At the r²SCAN level, tetragonal HfO2 shows a computed min. direct gap (incl. SOC) of 5.33 eV. When HfO2 (phase not stated) is measured, the smallest direct gap is 5.9 eV. According to r2SCAN+SOC, Sr5As2P6 (C2/m) (remark: The undoped crystal's own electrons and holes change the coefficient by 10 μV/K or more up to 10¹⁸ per cm³ at 900 K, and the second set's often at heavier doping and lower temperature too. Those values hang on the gap, and on giving electrons and holes the same relaxation time. r2SCAN usually makes a gap too narrow. HSE06 gives these bands a gap of 1.70 eV) has a Seebeck coefficient at zero doping and T = 900 K of -305 μV K⁻¹. According to r²SCAN, AgLi3F4 (Pm-3m, cubic) has a V/N of 11.3 Å^3/atom. According to GGA-PBEsol, CuBiO2 (C2/m) has a directionally averaged hole effective mass (harmonic mean) of 1.712 m_0, a Hill shear modulus of 17.18 GPa, an E_Hill of 47.27 GPa, a Voigt-Reuss-Hill Poisson ratio ν_VRH of 0.376, a polycrystalline longitudinal sound velocity of 3.389 km/s and a transverse elastic wave velocity in the polycrystal of 1.513 km/s. At the HISS+SOC level, Sr2RhAl (R3m) shows a density of states within about 0.2 eV of the Fermi energy of 0.490 states/eV per atom and an average electron speed at the Fermi level of 5.220 10⁵ m/s. According to HSE, O on N's site in MgZrN2 (I41/amd) has a donor level (0/+) above Ev of 1.60 eV and a donor level (0/+) below Ec of 0.00 eV. At the HSE level, the neutral point defect Te_{Cd} (next to 1 S and 3 Te) in ordered Cd0.5Zn0.5S0.25Te0.75 (Pm, monoclinic) (32 atoms per supercell) shows a computed largest gap near EF of 0.713 eV and a computed E_LUMO − E_HOMO of 0.086 eV. At the r²SCAN level, a (10-2) slab of CuNa2F4 (P2_1/c, monoclinic) (terminated by Na over F) shows an on-site magnetic moment μ of the outermost Cu atoms of 0.75 Bohr magnetons. At the r²SCAN level, AlPd6Se2 (I4mm, tetragonal) shows a resistivity–mean free path product along the worst axis of 49.2 ×10⁻¹⁶ Ω m². At the r2SCAN shifted to the HSE06 gap level, K4LaPu3O12 (I4/mmm) shows a refractive index extrapolated to infinite wavelength of 2.12, an electronic dielectric constant of 4.49, a RI at 589 nm of 2.27, a birefringence in the long-wavelength limit of 0.030, a refractive-index anisotropy at 589 nm of 0.006 and a photon energy hν at the 1 per micron onset of direct absorption of 2.58 eV. According to optB88-vdW, WO3 (P-42_1m, tetragonal) (ε_[001] = -2.4%, uniaxial) (remark: doubtful: the cell's symmetry or starting geometry may have kept it from a lower structure) has an electron band mass of 0.43 m_0. Measurements on unstrained WO3 (P21/c) find an electron mass of 0.9 m_e (298 K, approximate value). According to r²SCAN, Bi2Sc6SbS3 (C2/m, monoclinic) has an average distance between Bi and its 6 nearest neighbours of 2.951 Å and an average distance between Sb and its 6 nearest neighbours of 2.914 Å. At the HSE level, WSnO4 (Pnna, orthorhombic) shows a computed energy band gap of 2.39 eV. Experiment gives it a band gap of 1.7 eV (α, orthorhombic). According to r2SCAN+SOC, Ba6Te5Se (C2/m, monoclinic) has an undoped Seebeck coefficient α at 900 K (scattering rate ∝ DOS) of -469 μV K⁻¹. According to r²SCAN, B-Ta2O5 (C2/c, monoclinic) has a specific heat (300 K) of 0.295 J/g·K. At the DD-RSH-CAM level, the point defect V_{O} in Al4GeO8 (C2/m, monoclinic) (4i position, fractional coordinates 0.36, 0, 0.54) (remark: further charges may be stable) shows a transition level (0/2+) above Ev of 5.39 eV and a transition level (0/2+) below Ec of 2.74 eV. According to r2SCAN+U+rVV10, KNa2CrBr6 (R3) has an energy above hull (E_hull) of 54 meV per atom and a calculated density of 3.48 g/cc. According to r²SCAN, In3AuNi2Mg3 (P-62m, hexagonal) has a dip position in the reflection spectrum of 600 nm and a reflectivity at the dip wavelength of 57 %. At the r²SCAN level, ZnIr9Ti2 (P4/mmm, tetragonal) shows a dip position in the reflection spectrum of 690 nm and a reflectivity at the dip wavelength of 57 %. At the G0W0 with spin-orbit coupling level, LuCl3 (R-3c) shows a computed energy band gap of 7.74 eV. According to HSE, Zn5CdSe4Te2 (P31m, trigonal) (+1.6% (0001) biaxial strain, out-of-plane dimension fixed) has a computed direct band gap of 1.805 eV, a total energy per atom referenced to zero strain of 4.638 meV per atom and an average in-plane stress (σxx + σyy)/2 (tensile > 0) of 1.949 GPa. According to r2SCAN+rVV10, Eu2GeI6 (P-31m, trigonal) has a total magnetic moment per atom of 1.56 μB/atom. According to HSE, Na2MnS2O8 (C2/c, monoclinic) has a computed energy band gap of 6.08 eV. At the HISS level, the point defect S_{O} in PbZrO4 (C2/c, monoclinic) (sublattice concentration 1/16) shows a computed largest gap near EF of 3.476 eV and a computed E_LUMO − E_HOMO of 3.476 eV. At the r²SCAN level, TiSi/SiGe(100) shows an interface energy of 1.55 J m⁻². According to r²SCAN, Ta3Al2 (P4132) has an ωp of 1.71 eV, a root mean square (RMS) electron velocity on the Fermi surface of 1.74 ×10⁵ m/s and a product of resistivity and mean free path of 32.5 ×10⁻¹⁶ Ω m². According to r2SCAN+U, Mn2O3 (C2/c, monoclinic) has an altermagnetic (AM) stabilisation energy ΔE = min(E_non-AM) − min(EAM) of -36.7 meV per magnetic atom. According to r2SCAN+U+rVV10, MnMgCs2Cl6 (Fm-3m, cubic) has an energy above hull (E_hull) of 11 meV per atom and a calculated density of 3.56 g/cc. According to r²SCAN, Ba2CrN3 (P-1) (at 600 K) has a lattice thermal conductivity (κl) along [100] of 1.3 W m⁻¹ K⁻¹, a phonon thermal conductivity along b of 1.6 W m⁻¹ K⁻¹ and a LTC along the c-axis of 1.7 W m⁻¹ K⁻¹. According to r2SCAN+rVV10, SnLa3O (Imm2, orthorhombic) has a shear modulus G of 24.0 GPa, a Young's modulus of 63.0 GPa, a Poisson ratio (ν) of 0.31, a calculated density of 6.57 g/cc, a B of 53.8 GPa and a universal elastic anisotropy (AU) of 1.2. At the r2SCAN+SOC level, holes in Li2O2 (Immm) shows a thermoelectric power at 300 K and a carrier density of 1e+18 cm⁻³ of 610 μV K⁻¹, a thermoelectric power at 300 K and a carrier density of 1e+19 cm⁻³ of 412 μV K⁻¹, a thermoelectric power at 300 K and a carrier density of 1e+20 cm⁻³ of 222 μV K⁻¹ and a thermoelectric power at 300 K and a carrier density of 1e+21 cm⁻³ of 80 μV K⁻¹. According to r2SCAN+rVV10, Cr2Ge3O10 (Cm, monoclinic) has a signed distance to the hull of all other phases (positive above) of 26 meV per atom and a cohesive energy of the solid of 5.22 eV/atom.